Experimentally, TiO2 (P42/mnm) has an electronic permittivity of 7.37 (rutile, weighted mean over directions) and a refractive index of 2.9 (rutile, larger of the two principal indices).
Task: estimate the PBE result for rutile titanium dioxide.
Answer: ε$_{∞}$ (isotropic average) 7.924 and static refractive index n(0) averaged over directions 2.815

In the lab, unstrained CdS (P63mc) shows a thermal conductivity of 0.2 W/(cm K), or 20 W/(m K) (300 K). In the lab, unstrained CdS (greenockite, P63mc) shows a thermal conductivity of 14 W/(m K) (in the basal plane). In the lab, unstrained CdS (hawleyite, F-43m) shows a refractive index of 2.5 (at 589 nm). In the lab, unstrained CdS (wurtzite, P63mc) shows a thermal conductivity of 0.2 W/(cm K) (along c). In the lab, unstrained CdS (zincblende, F-43m) shows an electronic permittivity of 5.27.
Task: estimate the PBEsol result for zinc-blende CdS [F-43m] (+3% biaxial strain in the (001) plane) (remark: doubtful).
Answer: ε$_{∞}$ (isotropic average) 6.532, mean κ$_{lat}$ (T = 300 K) 15.67 W/m·K, lattice contribution to the thermal conductivity normal to the c axis at 300 K 16.41 W/m·K, lattice thermal conductivity parallel to c (300 K) 14.19 W/m·K, average κ$_{L}$ at 300 K (isotopically pure) 16.52 W/m·K and static refractive index n(0) averaged over directions 2.556